rhombohedral K3(CO3)F (R-3c), conduction electrons
functional: HSE06 + SOC
thermopower at 900 K for a doping level of 1e+18 cm⁻³: -566 μV K⁻¹
thermopower at 900 K for a doping level of 1e+19 cm⁻³: -369 μV K⁻¹
thermopower at 900 K for a doping level of 1e+20 cm⁻³: -182 μV K⁻¹

amorphous 26.7Al2O3·47.3SnO2·15.3In2O3·10.7Ga2O3
functional: r²SCAN+rVV10
remark: a learned potential made the glass; this method failed its lab check; its conductivities tend to be low
Allen-Feldman thermal conductivity at room temperature: 0.803 W m-1 K-1
thermal diffusivity α at room temperature: 0.330 mm²/s

4H-elemental silver(11-20) slab, 8.6 Å thick film
functional: hybrid DFT (HSE06)
calculated band-gap energy: 0.00 eV
experiment: bulk Ag (phase not stated): band gap = 0 eV (a metal, no gap)

monoclinic ordered TiNiSi0.5Ge0.5 (P2_1/m), 2:2 superlattice
functional: DFT (PBEsol)
calculated band-gap energy: 0.00 eV